r2SCAN+rVV10 with HSE06 band edges gives PtSeS on PtTeS (remark: this method failed a lab check: barrier for holes) an Ev(PtTeS) - Ev(PtSeS) of 0.286 eV.
r2SCAN+rVV10 gives C2/m Nb2Se(001) on R-3c Al2O3(01-12) a shortest interfacial contact distance of 2.26 Å and a dipole-induced potential shift at the interface of 0.0976 eV.
r2SCAN+U gives Mn₂Si₂O₇ (C2/m, No. 12) a largest magnetic moment from the spin density integrated over an atomic sphere of 3.31 μ_B.
r2SCAN+rVV10 with HSE06 band edges gives a Pd₄S(001) contact on rhombohedral Ga₂O₃(01-12) (remark: this method failed a lab check: a barrier's change between two metals on one substrate) an n-SBH of 1.59 eV and a p-SBH of 3.05 eV.
r²SCAN gives YCu₆Ga₄ (P-6m2, No. 187) a mean net atomic charge of Y from Bader analysis of 1.69 e, a mean net atomic charge of Cu from Bader analysis of -0.24 e and a mean net atomic charge of Ga from Bader analysis of -0.07 e.
r²SCAN predicts that HoScS₃ (Pnma, No. 62) has a Ho 5d electron count per atom (filled states) of 1.8, a Sc 3d electron count per atom (filled states) of 1.6, a S 3p electron count per atom (filled states) of 4.8 and an occupied S 3p band centre relative to the VBM of -2.27 eV.
r2SCAN+rVV10 predicts that K₂CeUS₄ (P2/m, No. 10) has a N(EF) including spin-orbit coupling of 0.08 per eV per atom.
r²SCAN predicts that CaCo₃ (R-3m, No. 166) has a DOS at the Fermi level of 0.53 per eV per atom.
HSE06+SOC gives holes in Ca₃GaN₃ (P6₃/m, No. 176) a thermoelectric power (TEP) at 900 K with doping of 1e+18 per cubic centimetre of 776 μV K⁻¹, a thermoelectric power (TEP) at 900 K with doping of 1e+19 per cubic centimetre of 577 μV K⁻¹, a thermoelectric power (TEP) at 900 K with doping of 1e+20 per cubic centimetre of 379 μV K⁻¹ and a thermoelectric power (TEP) at 900 K with doping of 1e+21 per cubic centimetre of 185 μV K⁻¹.
PET-OMAD-S (machine-learned potential) predicts that Ca₄Mg (I4/m, No. 87) has a lowest optical phonon frequency at Γ (imaginary shown as negative) of 97.39 cm^-1.
AM05 gives KTlPb₂Br₆ (R3, No. 146) a theoretical band gap of 2.42 eV.
r²SCAN predicts that TiPd₂Au₂ (C2/m, No. 12) has an imaginary dielectric function ε2 (interband only) at 3 eV of 25 and an imaginary dielectric function ε2 (interband only) at 5 eV of 5.1.
r²SCAN gives MgZn2SSe2 (P3m1) a lowest optical phonon frequency at Γ (imaginary shown as negative) of -36.02 cm^-1.
r²SCAN gives LuAuIn (P-62m, No. 189) a R at λ = 450 nm of 48 %, a R at λ = 550 nm of 59 %, a R at λ = 633 nm of 61 % and a R at λ = 650 nm of 62 %.
r²SCAN predicts that MgMnTiS₄ (Imma, No. 74) has a phonon contribution to the Helmholtz free energy (T = 50 K) of 39 meV/atom, a phonon contribution to the Helmholtz free energy (T = 100 K) of 37 meV/atom, a phonon contribution to the Helmholtz free energy (T = 200 K) of 22 meV/atom, a phonon contribution to the Helmholtz free energy (T = 298 K) of -3 meV/atom, a phonon contribution to the Helmholtz free energy (T = 600 K) of -120 meV/atom and a phonon contribution to the Helmholtz free energy (T = 1000 K) of -335 meV/atom.
GGA-PBEsol predicts that L10 AuCu (P4/mmm, No. 123) (uniaxial strain ε = -0.8% along [001]) has a lowest optical phonon frequency at Γ (imaginary shown as negative) of 145.7 cm^-1.